DFT results

monoclinic PbMgSe2 (C2/m) by DFT (LDA) (remark: doubtful: it includes the strain energy of another functional's geometry) → heat of formation -0.91 eV atom⁻¹
monoclinic RbV5S8 (Cm), T = 300 K by DFT (r2SCAN) → lattice thermal conductivity along the a axis within a single 100 nm grain 1.8 W/(m·K), κL along b in a single 100 nm grain 5.2 W/(m·K), intragranular κ_lat along the c axis (grain size 100 nm) 1.6 W/(m·K)
rhombohedral Sb7Te (R-3m) by r2SCAN+rVV10 → mass density 6.75 g/cm³, signed distance to the hull of all other phases (positive above) 55 meV per atom, energy of cohesion 2.73 eV atom⁻¹, electronic density of states at the Fermi level N(EF) 0.38 per eV per atom
rhombohedral NiS(02-21) on cubic ZnS(110) by r2SCAN+rVV10 with HSE06 band edges (remark: this method failed a lab check: a barrier's change between two metals on one substrate) → n-SBH 1.94 eV, p-SBH 1.46 eV
hexagonal Y3Rh2PdSn3 (P-62m) by DFT (r2SCAN) → Pd quadrupolar coupling magnitude 104 MHz, highest zero-field quadrupole resonance frequency of the Pd nuclei 31.2 MHz, Sn-site Vzz -13.8 ×10²¹ V/m², quadrupole asymmetry parameter for tin 0.19
orthorhombic MgCr2Nb2S8 (Imm2) by DFT (r2SCAN) (remark: the magnetic order is undecided) → maximum atomic magnetic moment μ_max 2.70 μ_B, magnetization 0.00 T, energy gain of the FM state over the most stable alternative spin configuration -4 meV per magnetic atom
TlBi(CO3)2 (P21) by rev-vdW-DF2 → V/N 14.3 A^3/atom
La2GaAl2Ge (Amm2) by MACE-MPA-0 (machine-learned potential) → V/N 24.1 A^3/atom